First-principles data

With r2SCAN meta-GGA, we obtain for Mo3Se2S4 (space group Amm2) a magnetic moment per formula unit of 0.00 μB.
With r2SCAN+rVV10, we obtain for Fe2RhCl6 (space group Pnnm) a magnetic moment per formula unit of 0.00 μB.